Computed values

Ge-site Ta in beta-germanium disulphide (space group P2_1/c, No. 14) was studied in the study of a defect in HSE06 (with r²SCAN+rVV10's lattice and size correction), where its HSE06 donor ionization energy equals 1.69 eV, its HSE06 defect acceptor level above the VBM equals 2.84 eV and its HSE06 trap depth of the deepest defect level, relative to the nearest band edge equals 1.69 eV. Ge on As's site in Al5As3S3 (space group Pmc21) was studied in the study of a defect in HSE06 (with r²SCAN+rVV10's lattice and size correction), where its HSE06 donor ionization energy equals 2.96 eV, its HSE06 defect acceptor level above the VBM equals 0.80 eV and its HSE06 trap depth of the deepest defect level, relative to the nearest band edge equals 0.80 eV.